First-principles data

r²SCAN+rVV10 gives Sr2PtAs2 (C2/m) a Sr-4d N(EF) per eV per Sr atom of 0.19, a Pt-5d N(EF) per eV per Pt atom of 0.41, an As-4s N(EF) per eV per As atom of 0.011 and an As-4p N(EF) per eV per As atom of 0.39.
r2SCAN predicts that La8IrPd2 (No. 12) has a La-5d N(EF) per eV per La atom of 0.93, a La-4f N(EF) per eV per La atom of 0.097, an Ir-5d N(EF) per eV per Ir atom of 0.14 and a Pd-4d N(EF) per eV per Pd atom of 0.10.
HSE06 gives AlB2-type LuB2 (No. 191) a mean density of states in a window of roughly ±0.4 eV centred on EF of 0.218 states/eV per atom, a modulus of rigidity (Hill average) of 186.7 GPa, a Hill-averaged Young's modulus of 417.8 GPa, a second-order elastic constant C11 of 451.7 GPa, a second-order elastic constant C12 of 51.36 GPa and a second-order elastic constant C13 of 66.46 GPa.
r2SCAN gives WO3 (No. 14) (300 K) a lattice thermal conductivity of 8.5 W/m·K, a phonon thermal conductivity of the isotopically pure crystal of 8.6 W/m·K, a κph with boundary scattering for 100 nm grains of 7.0 W/m·K, a thermal diffusivity α (lattice only) of 3.8 mm²/s, a CV per unit volume of 2.27 MJ/(m³ K) and a heat-capacity-weighted anharmonic linewidth (% of frequency) of 1.7.
r2SCAN predicts that RbK3As2O5 (No. 8) has a mean atomic volume of 19.8 Å^3/atom.
r²SCAN+U gives NiInAtO6 (No. 102) a theoretical band gap Eg of 0.06 eV.
r²SCAN+rVV10 gives BiIn2SnSe4 (P2/m) an unscreened Drude plasma energy of 3.75 eV, a minimum unscreened plasma energy over polarizations of 3.48 eV, a lowest-energy plasmon of 14.98 eV, a Q_LSP (−ε′/ε″) at 633 nm of 0.00, a total solar absorptance of an opaque surface of 44 % and a visible light transmittance of a 10 nm film of 19 %.
r2SCAN gives ordered Sr0.5Ca0.5O (No. 166) an electron polaron coupling constant α of 2.44, an electron-polaron binding energy Eb of 160 meV, an electron polaron effective mass of 0.92 m₀, a Frohlich coupling strength for holes of 4.05, an Eb (hole polaron) of 273 meV and a polaron effective mass mp* (holes) of 3.9 m₀.
r2SCAN gives ZrTa2Sn (No. 63) an ε′(633 nm) of 2.6 and an imaginary dielectric function ε2(633 nm) of 21.
r2SCAN predicts that RbK3Sb2O5 (No. 8) has an occupation n_4p per Rb atom of 6.0, a barycentre of the filled part of the Rb 4p band referenced to the valence band edge Ev of -10.09 eV, an occupation n_3p per K atom of 6.0, a barycentre of the filled part of the K 3p band referenced to the valence band edge Ev of -12.49 eV, an occupation n_5s per Sb atom of 1.3 and a barycentre of the filled part of the Sb 5s band referenced to the valence band edge Ev of -6.23 eV.
HSE06 predicts that the (11-20) surface of ScZrCu4Ga2 (P-6m2) (10.4 Å film) has a theoretical band gap Eg of 0.00 eV.
r2SCAN predicts that La3Pt13B2 (No. 191) has an electric field gradient asymmetry η at the boron nucleus of 0.00.
r2SCAN gives Ba2(TeO2)(TeO3) (No. 6) a mean atomic volume of 20.7 Å^3/atom.
MS1 gives the (110) surface of SrScAgSSe2 (Cmcm) (11.5 Å film) an E_vac − E_CBM of 3.14 eV.
r²SCAN+rVV10 predicts that MgTe2O5 (110)/titanium dioxide (110) (P42/mnm) has a separation work of 0.692 J/m2, a minimum distance across the interface d_min of 1.95 angstrom and an interfacial dipole of -0.501 eV.
r2SCAN predicts that the 119Sn nuclear gamma resonance (NGR) spectrum of Co3Sn7 (No. 229) has a ⟨δ⟩ relative to CaSnO3 or SnO2 of 2.06 mm/s.
r²SCAN+rVV10 predicts that Hg2GeS (No. 160) has a mean atomic volume of 25.4 Å^3/atom.
PBEsol predicts that MgGa2PbN4 (I-42m) has a mean atomic volume of 13.1 Å^3/atom.
r2SCAN predicts that LaYRh4 (F-43m) has an interband contribution to ε2 at 3 eV of 18 and an interband contribution to ε2 at 5 eV of 9.2.
r2SCAN gives the 121Sb nuclear gamma resonance (NGR) spectrum of YCuSbO (No. 129) a δ(Sb) relative to InSb of 0.70 mm/s, an antimony nuclear quadrupole coupling e²Qq of 9.05 mm/s, an antimony electric field gradient (Vzz) of -20.7 ×10²¹ V/m² and an electric field gradient asymmetry η at the antimony nucleus of 0.00.
r2SCAN gives Hg2NiTeO6 (No. 148) a formation enthalpy of -0.82 eV per atom.
r²SCAN with HSE06 band edges predicts that a vanadium substitutional on tantalum in Aurivillius-phase SrBi2Ta2O9 (No. 36) (remark: further charges may be stable) has an unpaired-spin count for q = +2 of 0.00, an unpaired-spin count for q = 0 of 0.00, an unpaired-spin count for q = -1 of 1 and an unpaired-spin count for q = -2 of 2.
r2SCAN predicts that Ba3Au2In7 (No. 166) has an interband contribution to ε2 at 3 eV of 10 and an interband contribution to ε2 at 5 eV of 4.1.
r²SCAN+rVV10 predicts that Cs3PaTe4 (No. 65) has a nearest-neighbour Pa–Te distance of 2.91 angstrom and a nearest-neighbour Cs–Te distance of 3.66 angstrom.